crystal & symmetry & functional & cell volume (Z = 1) [Å³] \\
\hline
ZnInAlSeS3 & P1 & PET-OMAD-S (machine-learned potential) & 160.1 \\